Calculated properties

compound & space group & method & result \\
\hline
niobium gallium germanide (NbGaGe) & Cmcm, #63 & r²SCAN & unit cell volume 195.5 Å³; number of formula units Z 4 \\
Ni3Cu & R-3m & EAM (force field) & unit cell volume (hexagonal axes, 12 atoms) 134.4 Å³ \\